Calculated properties

Within DFT-HSE06, monoclinic NaLiCoSnO4 [P2/m] (remark: another spin order may be lower) is found to have a net magnetic moment of 3.00 μB per formula unit.